Calculated properties

At the AM05 level, Ba3Sr5 (space group I4/mmm) (remark: doubtful: it relaxed to a cell whose proportions differ from the given one's by over 8%) shows a mixing energy relative to Sr and Ba in the Fm-3m structure of -1.060 meV/atom.